Zr$_{3}$Ru (No. 71) by optB86b-vdW → unit cell volume (8 atoms) 157.3 Å³, volume per atom 19.67 Å³